Formula & Symmetry & System & Theory & Remark & Result \\
\hline
Ba4SrH10 & R-3m & - & r²SCAN & - & calculated bandgap energy 1.5 eV \\
Zn4S2SeTe & I-42m & - & PET-MAD-S 1.6 (machine-learned potential) & without LO-TO splitting & top zone-centre optical mode 289 cm^-1 \\
LaRuSiO & P4/nmm & partner: MgO(001) & r²SCAN & - & adhesion energy per unit area on MgO(001) from r2SCAN DFT 1.16 J/m²; r2SCAN wetting ratio Wa/Wc on MgO(001) substrates 0.52 \\
HfMnRhCo & F-43m & - & PBEsol & - & electronic density of states near the Fermi level (within about 0.2 eV) 0.531 states/eV per atom; mean Fermi velocity ⟨vF⟩ 3.112 10⁵ m/s; spin polarization near EF 3.40 %; G_VRH 60.18 GPa; VRH Young's modulus 162.9 GPa; C11 228.3 GPa \\
C28H32O4S2 & P-1 & - & r²SCAN+rVV10 & - & elastic stiffness C24 7.4 GPa; elastic stiffness C25 -6.7 GPa; elastic stiffness C26 -10.3 GPa; elastic stiffness C34 1.4 GPa; elastic stiffness C35 1.8 GPa; elastic stiffness C36 -1.8 GPa \\
stannite Cu2HgGeS4 & I-42m & neutral Cu vacancy, Cu-rich & r²SCAN & - & formation energy before geometry optimization 0.74 eV \\
YIrGaAl4 & P4/mmm & - & r²SCAN & - & average imaginary part of the interband relative permittivity (800–2500 nm) 23 \\
Cd2UF8 & I-42m & - & r²SCAN+U & - & in-plane (ab) electron effective mass 13 m₀ \\
Sc3Co2In & P4/mmm & - & r²SCAN & - & per-atom electron population of the occupied Sc(3d) states 1.9; occupied Sc 3d band center relative to the Fermi level -1.78 eV; per-atom electron population of the occupied Co(3d) states 7.8; occupied Co 3d band center relative to the Fermi level -2.01 eV; per-atom electron population of the occupied In(5s) states 1.2; occupied In 5s band center relative to the Fermi level -5.93 eV \\
IrB & Cmcm & - & PBEsol + SOC & - & electron-phonon interaction constant λel-ph 0.15; partial λ of the lowest three phonon branches relative to λ_tot 63 %; superconducting transition temperature 0.00 K; Tc (anisotropic) 0.00 K; Sommerfeld constant γ including the electron-phonon factor (1 + λ) 0.61 mJ/(K² mol of formula units); DOS at EF summed over both spin channels 0.11 per eV per atom \\
Li2CuP2O7 & C2/c & - & r²SCAN & - & conduction-band effective mass 49.00 m₀ \\
CaAu4InGa2 & R-3m & - & r²SCAN & - & principal EFG component Vzz at the Ca site 0.31 ×10²¹ V/m²; EFG asymmetry parameter η at the Ca site 0.00; unsigned quadrupole coupling constant (QCC) of Ca 0.302 MHz; Ca NQR frequency ν_NQR (highest line) 0.065 MHz; principal EFG component Vzz at the In site 2.20 ×10²¹ V/m²; EFG asymmetry parameter η at the In site 0.00 \\